Simulation summary

crystal; symmetry; system; functional; static permittivity
BaSrO4; Cmmm; +1% biaxial strain in the (100) plane; r2SCAN+D4; 19.4
tetragonal BaHN; #107; -; r2SCAN+D3(BJ); 17.1